Calculated properties

When Na6PbO5 (space group I4mm, No. 107) (T = 300 K) is calculated with r2SCAN, the median phonon MFP for thermal transport is 19 nm, the median velocity of the phonons responsible for heat conduction is 2.7 km/s and the κ-weighted median phonon relaxation time is 6.0 ps.
When Nb3Sb2Te5 (space group I-43m, No. 217) is calculated with r2SCAN, Reuss's bound at 300 K, the bulk modulus (Reuss bound) at 300 K calculated with r²SCAN is 94.9 GPa.
When Ti8Nb2CrSb5 (space group I422) is calculated with r2SCAN, the average Bader charge of Ti is 1.02 e, the average Bader charge of Nb is 0.34 e, the average Bader charge of Cr is -0.90 e and the average Bader charge of Sb is -1.59 e.
When holes in Ba4BiPO (space group I4mm) is calculated with HSE06 + spin-orbit coupling, the thermoelectric power (TEP) at 600 K with doping of 1e+18 per cubic centimetre is 469 uV/K, the thermoelectric power (TEP) at 600 K with doping of 1e+19 per cubic centimetre is 277 uV/K, the thermoelectric power (TEP) at 600 K with doping of 1e+20 per cubic centimetre is 114 uV/K and the thermoelectric power (TEP) at 600 K with doping of 1e+21 per cubic centimetre is 33 uV/K.
When H in an interstitial position in BaAs2O6 (space group C2/c, No. 15) is calculated with r2SCAN with HSE06 band edges, the PL FWHM (300 K, hole capture, initial charge -1) is 0.73 eV.
We ran HSE06 on AuSi2P3 (space group Cc, No. 9) and found that its theoretical bandgap energy is 0.67 eV.
We ran r2SCAN+U+rVV10 on MgMnCl4 (space group R-3m, No. 166) and found that its VB effective density of states at 300 K is 1.7e+20 cm⁻³, its splitting between the top valence band and the next same-spin band is 0.00 eV and its ΔE to VB top of opposite spin is 1.03 eV.
We ran HSE06 on LiBa2LaBe2(CO3)6 (space group C2, No. 5) and found that its Heyd–Scuseria–Ernzerhof (HSE06) bulk modulus B is 52 GPa, its G_HSE06 is 22 GPa, its Young's modulus E from the HSE06 hybrid functional is 58 GPa, its linear-to-volume compressibility ratio β_min/βV is -5.4 % and its minimum shear modulus is 7.4 GPa.
When CaZn9Al2 (space group I41/amd, No. 141) is calculated with r2SCAN, the ħω_p (intraband, unscreened) is 4.49 eV, the minimum unscreened ħω_p over polarizations is 3.99 eV, the lowest plasmon energy is 12.85 eV, the LSPR quality factor −ε′/ε″ (λ = 633 nm) is 0.50, the absorptance averaged over the solar spectrum in the opaque limit is 26 % and the visible light transmittance of a 10 nm film is 10 %.
We ran M06-SX on AgNCO (space group Cmcm, No. 63) (pressure: 8 GPa) and found that its theoretical bandgap energy is 3.30 eV.
We ran r2SCAN+rVV10 on SrAgScTe2Se (space group Cmcm, No. 63) and found that its Vzz(Ag) is 0.024 ×10²¹ V/m², its Ag quadrupolar asymmetry parameter ηQ is 0.77, its Vzz(Sr) is -0.67 ×10²¹ V/m², its Sr quadrupolar asymmetry parameter ηQ is 0.95, its size of the Sr NMR quadrupolar coupling CQ is 4.96 MHz and its highest zero-field quadrupole resonance frequency of the Sr nuclei is 0.762 MHz.
We ran r2SCAN on the (201) face of YFeB2 (space group Pnma, No. 62) and found that its surface formation energy is 1.92 J/m^2.
When Sb2TeS2 (space group R3m, No. 160) is calculated with r2SCAN+rVV10, the Vzz(Te) is 3.63 ×10²¹ V/m² and the Te quadrupolar asymmetry parameter ηQ is 0.00.
When the Imma Ca3GeO (001)/Fm-3m CdF2 (110) interface is calculated with r2SCAN+rVV10, the ideal work of separation is 2.38 J/m^2 and the d_min (film–substrate) is 2.16 Å.
We ran HSE06 + spin-orbit coupling on conduction electrons in AgTiVO5 (space group C2/c, No. 15) and found that its thermoelectric power (TEP) at 900 K with doping of 1e+18 per cubic centimetre is -702 uV/K, its thermoelectric power (TEP) at 900 K with doping of 1e+19 per cubic centimetre is -504 uV/K, its thermoelectric power (TEP) at 900 K with doping of 1e+20 per cubic centimetre is -309 uV/K and its thermoelectric power (TEP) at 900 K with doping of 1e+21 per cubic centimetre is -135 uV/K.
We ran HSE06 on NdInOSe2 (space group P4/nmm, No. 129) and found that its theoretical bandgap energy is 0.00 eV.